Calculated properties

formula & space group & method & remark & result \\
\hline
V$_5$P$_3$ & P6$_3$/mcm & r2SCAN & the magnetic order is undecided & maximum local moment m$_{max}$ 0.75 μ_B; μ_0M_s 0.01 T; absolute DOS spin polarization at E$_F$ 1 %; magnetic energy difference ΔE = E$_{other}$ − E$_{FM}$ (lowest-energy other order) -2 meV per magnetic atom \\
AgPtAuO$_2$ & C2/m & r2SCAN & - & maximum local moment m$_{max}$ 0.13 μ_B; μ_0M_s 0.01 T; absolute DOS spin polarization at E$_F$ 8 %; magnetic energy difference ΔE = E$_{other}$ − E$_{FM}$ (lowest-energy other order) 8.6 meV per magnetic atom \\
WMnCo$_2$ & F-43m & r2SCAN & - & maximum local moment m$_{max}$ 2.88 μ_B; μ_0M_s 1.43 T; absolute DOS spin polarization at E$_F$ 30 %; magnetic energy difference ΔE = E$_{other}$ − E$_{FM}$ (lowest-energy other order) 79 meV per magnetic atom \\
MgTiO$_2$ & C2 & r²SCAN+U & - & maximum local moment m$_{max}$ 1.25 μ_B; μ_0M_s 0.00 T; magnetic energy difference ΔE = E$_{other}$ − E$_{FM}$ (lowest-energy other order) -117 meV per magnetic atom \\
antiperovskite MgCo3C & Pm-3m & PBEsol & - & maximum local moment m$_{max}$ 0.36 μ_B; μ_0M_s 0.23 T; absolute DOS spin polarization at E$_F$ 64 %; magnetic energy difference ΔE = E$_{other}$ − E$_{FM}$ (lowest-energy other order) 10 meV per magnetic atom \\
NiScAlS$_4$ & P4/nmm & r²SCAN+rVV10 & - & maximum local moment m$_{max}$ 1.17 μ_B; μ_0M_s 0.00 T; absolute DOS spin polarization at E$_F$ 0.00 %; magnetic energy difference ΔE = E$_{other}$ − E$_{FM}$ (lowest-energy other order) -228 meV per magnetic atom \\
Ti$_4$Al$_3$Bi & P4/nmm & r²SCAN+rVV10 & - & maximum local moment m$_{max}$ 0.99 μ_B; μ_0M_s 0.00 T; absolute DOS spin polarization at E$_F$ 0.00 %; magnetic energy difference ΔE = E$_{other}$ − E$_{FM}$ (lowest-energy other order) -11 meV per magnetic atom \\
La$_{10}$ThCoNiSb$_{11}$ & P1 & r2SCAN & the magnetic order is undecided & maximum local moment m$_{max}$ 1.23 μ_B; μ_0M_s 0.01 T; absolute DOS spin polarization at E$_F$ 10 %; magnetic energy difference ΔE = E$_{other}$ − E$_{FM}$ (lowest-energy other order) 0.0 meV per magnetic atom \\